Calculated properties

1. octafluoronaphthalene (C10F8): rVV10 shortest C–neighbor distance in the first coordination shell 1.344 angstrom, longest C bond length in the first coordination shell 1.445 angstrom